{"compound": "Pb4Zr3O10", "space_group": "I4/mmm", "system": "on the lattice of Ba4Zr3O10", "method": "hybrid DFT (HSE06)", "remark": "without LO-TO splitting", "highest zone-center phonon frequency [cm-1]": 658}
{"compound": "Rb2BaPaSe4", "space_group": "P2/m", "method": "r2SCAN+rVV10", "mean Bader basin volume (Rb) [Å³]": 29.9, "mean Bader basin volume (Ba) [Å³]": 27.7, "mean Bader basin volume (Pa) [Å³]": 22.5, "mean Bader basin volume (Se) [Å³]": 41.7}
{"compound": "PtGeTe", "space_group": "Pca2_1", "system": "neutral vacancy on the Te sublattice (VTe), 24-atom cell, from the pure elements", "method": "hybrid DFT (HSE06)", "remark": "doubtful: it includes the strain energy of another functional's geometry", "formation energy [eV]": 2.31}
{"compound": "NaMgBO3", "space_group": "C2/c", "method": "r2SCAN shifted to the HSE06 gap", "onset of direct absorption at 1 per μm [eV]": 6.94, "theoretical onset above band gap [eV]": 1.28, "onset of direct absorption at 10 per μm [eV]": 8.06, "direct absorption at 589 nm [per μm]": 0.00, "efficiency of an ideal solar cell 0.5 μm thick by direct absorption [%]": 0.0}
{"compound": "diamond-cubic Ge(100) surface", "space_group": "Fd-3m", "method": "DFT (r2SCAN)", "surface energy [J/m2]": 1.10, "measured": "Ge (Fd-3m): surface energy = 1.06 J/m² ({111} implied)"}
{"compound": "Mg5ZnTe6", "space_group": "P-31m", "system": "+2% uniaxial strain along [0001]", "method": "SG4", "energy relative to the unstrained cell [meV/atom]": 2.371, "uniaxial stress, positive in tension [GPa]": 1.384}
{"compound": "C5H5CuIN3O2", "space_group": "P21/c", "method": "r2SCAN+rVV10 shifted to the HSE06 gap", "refractive index at 589 nm (at 41° from a)": 1.81, "refractive index at 589 nm (at 38° from c)": 2.25, "refractive index at 589 nm (along b)": 2.42}
{"compound": "TlGaSe2", "space_group": "Cc", "method": "r2SCAN+rVV10", "net magnetic moment [μB/atom]": 0.00}
{"compound": "8-MnP4", "system": "Pt at the Mn position (PtMn)", "method": "the study of a defect (r2SCAN, against HSE06's band edges)", "defect's formation energy in mid-gap, under the growth that favours it [eV]": 2.56, "defect's formation energy in mid-gap on its cheapest site, under the growth that favours it [eV]": 2.56}
{"compound": "CuMg14FeO16", "space_group": "P4/mmm", "method": "r2SCAN+U", "net magnetic moment [μB/atom]": 0.12}
{"compound": "Pb2(BO3)Br", "space_group": "P321", "system": "O-on-Br antisite defect (OBr)", "method": "r2SCAN with HSE06 band edges", "unpaired electrons (charge +1)": 0.00, "unpaired electrons (charge 0)": 1, "unpaired electrons (charge -1)": 0.00}
{"compound": "CaMg5As4", "space_group": "P-3m1", "method": "DFT (r2SCAN)", "bulk modulus [GPa]": 57}
{"compound": "NaLi3Cl2I2", "space_group": "C2", "method": "DFT (r2SCAN)", "static dielectric constant": 5.0}
{"compound": "Cd2Sn2AsSb3", "space_group": "C2", "system": "+3% uniaxial strain along [100], other dimensions held", "method": "SevenNet-l3i5 (machine-learned potential)", "lowest optical phonon at the zone centre (negative if imaginary) [cm⁻¹]": 32.63}
{"compound": "Ba2Pt3CuSi4", "space_group": "P-4m2", "method": "DFT (r2SCAN)", "elastic constant (C11) [GPa]": 167, "elastic constant (C12) [GPa]": 64.5, "elastic constant (C13) [GPa]": 67.4, "elastic constant (C33) [GPa]": 74.8, "elastic constant (C44) [GPa]": 52.5, "elastic constant (C66) [GPa]": 25.4}
{"compound": "LaMn2GeP", "space_group": "I4mm", "method": "DFT (r2SCAN)", "quadrupole coupling size (Mn) [MHz]": 7.28, "highest NQR line (Mn) [MHz]": 2.18, "field gradient Vzz (Ge) [×10²¹ V/m²]": 13.4, "field gradient's asymmetry (Ge)": 0.00, "quadrupole coupling size (Ge) [MHz]": 63.3, "highest NQR line (Ge) [MHz]": 10.6}
{"compound": "SnBi2Se2Te2", "space_group": "R3m", "system": "+1.6% biaxial strain in the (0001) plane, other dimensions held", "method": "r2SCAN+rVV10", "remark": "without LO-TO splitting", "highest zone-center phonon frequency [cm-1]": 164}
{"compound": "Ca3MnTa3N8", "space_group": "R-3m", "method": "DFT (r2SCAN)", "electrons per atom (filled shells, Mn 3d)": 5.1, "band centre from the Fermi level (filled shells, Mn 3d) [eV]": -4.35, "electrons per atom (filled shells, Ta 5d)": 2.7, "band centre from the Fermi level (filled shells, Ta 5d) [eV]": -5.10, "electrons per atom (filled shells, N 2p)": 4.3, "band centre from the Fermi level (filled shells, N 2p) [eV]": -4.25}
{"compound": "ordered ScPtGa1.5Al0.5(010) surface", "space_group": "Cm", "system": "10.5 Å film", "method": "DFT (PBEsol)", "density of states within about 0.2 eV of the Fermi level [states/eV per atom]": 0.522}
{"compound": "CuAu5Ga2", "space_group": "I4/mmm", "method": "DFT (r2SCAN)", "theoretical band gap [eV]": 0.00}
{"compound": "OsSe2Br12", "space_group": "C2/m", "method": "r2SCAN+rVV10 shifted to the HSE06 gap", "refractive index at long wavelengths": 2.54, "electronic permittivity": 6.46, "refractive index at 589 nm": 2.93, "birefringence at long wavelengths": 0.206, "birefringence at 589 nm": 0.443, "onset of direct absorption at 1 per μm [eV]": 1.37}
{"compound": "Sn3O4", "space_group": "P2_1/c", "system": "+1.2% biaxial strain in the (100) plane", "method": "hybrid DFT (HSE06)", "theoretical smallest direct gap [eV]": 2.875}
{"compound": "Nb2V3Pt", "space_group": "P6_3/mmc", "method": "DFT (r2SCAN)", "interband ε2 (0.5 eV)": 95, "interband ε2 (0.75 eV)": 58, "interband ε2 (1 eV)": 50, "interband ε2 (1.25 eV)": 43, "interband ε2 (1.5 eV)": 37, "interband ε2 (2 eV)": 32}
{"compound": "Ca3Ga4Al4", "space_group": "Immm", "method": "DFT (r2SCAN)", "unscreened plasma energy of free electrons [eV]": 3.25, "least unscreened plasma energy over polarisations [eV]": 2.42, "lowest plasmon [eV]": 13.45, "plasmonic quality −ε1/ε2 at 633 nm": 0.11, "sunlight absorbed by an opaque piece [%]": 37, "daylight through a 10 nm film [%]": 14}
{"compound": "Mg3SnSe4(100) surface", "space_group": "I-42m", "system": "6.1 Å film", "method": "MS0", "remark": "doubtful: it includes the strain energy of another functional's geometry", "surface energy [J/m2]": 0.70}
{"compound": "Ag3Au8Al2", "space_group": "P2/m", "method": "DFT (r2SCAN)", "reflectance (450 nm) [%]": 69, "reflectance (550 nm) [%]": 78, "reflectance (633 nm) [%]": 80, "reflectance (650 nm) [%]": 81}
{"compound": "Li3Y3TiTe8", "space_group": "R-3m", "method": "r2SCAN+rVV10", "volume [Å³/atom]": 29.1}
{"compound": "Ca2Cu", "space_group": "C2/m", "method": "DFT (r2SCAN)", "remark": "metallic, and in good metals electrons carry most of the heat", "bulk over shear modulus": 2.10, "longitudinal sound speed [km/s]": 3.96, "transverse sound speed [km/s]": 2.14, "mean sound speed [km/s]": 2.38, "Debye temperature [K]": 227, "minimum lattice thermal conductivity [W/(m K)]": 0.47}
{"compound": "Pt4Ge3Sb2Te3", "space_group": "P1", "method": "hybrid DFT (HSE06)", "theoretical least direct gap [eV]": 0.61}
{"compound": "Ba4Pt2Au", "space_group": "I-42d", "method": "DFT (r2SCAN)", "plasma frequency [eV]": 2.57, "rms Fermi velocity [×10⁵ m/s]": 4.09, "resistivity times mean free path [×10⁻¹⁶ Ω m²]": 33.6, "lowest plasma frequency [eV]": 2.51, "highest plasma frequency [eV]": 2.59, "resistivity times mean free path along best axis [×10⁻¹⁶ Ω m²]": 32.8}
{"compound": "ScAlCl6", "space_group": "C2", "system": "on the lattice of YAlCl6", "method": "optB88-vdW", "lowest optical phonon at the zone centre (negative if imaginary) [cm⁻¹]": 83.06}
{"compound": "InAl3N4", "space_group": "P3m1", "system": "+3% uniaxial strain along [0001], other dimensions held", "method": "r2SCANh", "theoretical band gap [eV]": 2.20}